When Mn2Ni2N in Cmmm is calculated with DFT-r2SCAN (remark: another spin order may be lower), the net magnetic moment is 8.04 μB/formula unit. We ran DFT-r2SCAN on Mn2Co3Ir in P3m1 and found that its net magnetic moment is 13.80 μB/formula unit.